DFT results

| crystal | space group | functional | theoretical smallest direct gap [eV] |
|---|---|---|---|
| PbSi5 | C2/m | DFT-HSE06 | 0.569 |